[r²SCAN] cubic AcB₆ (space group Pm3̄m, #221): K0 = 179 GPa
[r²SCAN] rhombohedral Al₄Li₂₀H₇F₂₅ (space group R3, #146): K0 = 54 GPa
[r²SCAN] suanite (magnesium pyroborate): K0 = 130 GPa
[r²SCAN] orthorhombic ordered YGe₀.₂₅Si₀.₇₅ (space group Pmm2, #25): K0 = 91 GPa